Computed values

Q: What does r²SCAN give for FePtAu2 in P4mm?
A: The m(Fe) is 3.30 Bohr magnetons and the m(Pt) is 0.32 Bohr magnetons.